1. Ga4 O7 Sr1 (No. 31): r²SCAN occupation n_4s per Ga atom 0.5, Ga 4s-band center vs. VBM (occupied states) -5.14 eV, occupation n_4p per Ga atom 0.8, Ga 4p-band center vs. VBM (occupied states) -3.01 eV, occupation n_2p per O atom 5.0, O 2p-band center vs. VBM (occupied states) -1.85 eV